{"compound": "Ti5C4N(10-110) surface", "space_group": "R-3m", "method": "RPBE", "RPBE ΔE_ads(*N) [eV]": 0.03}
{"compound": "Ga(001) [Cmce]/CaF2(111) [Fm-3m]", "method": "r2SCAN+rVV10 with HSE06 band edges", "remark": "this method failed a lab check: a barrier's change between two metals on one substrate", "ΦBn [eV]": 3.39, "ΦBp [eV]": 6.10}
{"compound": "α-V2O5", "space_group": "Pmmn", "system": "vanadium interstitial, defect formation energy minimized over growth conditions", "method": "r2SCAN+rVV10 with HSE06 band edges", "remark": "further charges may be stable", "midgap formation energy [eV]": -0.39}
{"compound": "Ba2F5", "space_group": "Ibam", "method": "PET-MAD-S 1.6 (machine-learned potential)", "remark": "without LO-TO splitting", "highest optical phonon frequency at Γ [1/cm]": 293}
{"compound": "Ta2Cu", "space_group": "I4/mmm", "method": "DFT (r2SCAN)", "width of the hyperbolic region [eV]": 0.00, "average interband ε₂ between 800 and 2500 nm": 38}
{"compound": "Ra3Mn2O8", "space_group": "R-3m", "method": "r2SCAN+U", "magnetization M [Bohr magnetons per atom]": 0.0}
{"compound": "SrMnBi2", "space_group": "I4/mmm", "system": "dilute Al solute", "method": "r2SCAN+rVV10", "remark": "it replaces Mn", "dissolution energy at saturation [eV]": 0.95, "misfit volume ΔV [Å³ per solute atom]": 2.6}
{"compound": "Ruddlesden–Popper Ba3Sn2O7", "system": "Sn antisite on the Ba site, 4e (0, 0, 0.19)", "method": "r2SCAN with HSE06 band edges", "remark": "further charges may be stable", "ε(0/2+) − Ev [eV]": 2.02, "Ec − ε(0/2+) [eV]": 1.52}
{"compound": "Al4Rh2O9", "space_group": "P-3c1", "system": "temperature: 300, mass of: Rh, mass: 69.7", "method": "Boltzmann equation in r2SCAN, with Rh's mass set to 69.7", "coherence fraction κC/(κP + κC) at room temperature from r2SCAN BTE calculations with one element's mass modified [%]": 2.18, "r2SCAN BTE 4ph share of heat-carrying phonon scattering at room temperature with mass substitution on one element [%]": 1.8, "mean free path Λ50 at which the normalized cumulative κ_lat reaches 0.5 (r²SCAN BTE, one element's mass modified, T = 300 K) [nm]": 99.0, "lattice thermal conductivity along the a axis at room temperature from the Boltzmann transport equation in r2SCAN with the atomic mass of one element changed [W m⁻¹ K⁻¹]": 28.30, "b-axis lattice thermal conductivity at room temperature (BTE, r2SCAN) with the atomic mass of one element changed [W m⁻¹ K⁻¹]": 28.30, "κph ∥ c (300 K, phonon BTE, DFT-r2SCAN, modified mass for one element) [W m⁻¹ K⁻¹]": 28.09}
{"compound": "CrRu2Ga2", "space_group": "I4/mmm", "method": "DFT (r2SCAN)", "density of states within about 0.4 eV of the Fermi energy [states/eV per atom]": 0.493, "degree of spin polarisation around EF [%]": 75.30, "maximum atom-resolved spin moment [μ_B]": 2.561}
{"compound": "a-Be0.5Ta0.5O1.5N0.17/GaN", "method": "r2SCAN with hybrid band edges", "remark": "a learned potential made the glass", "valence band discontinuity (barrier for holes from GaN into Be0.5Ta0.5O1.5N0.17) [eV]": 0.758}
{"compound": "KBe4P3", "space_group": "P-43m", "method": "DFT (r2SCAN)", "K0 [GPa]": 67}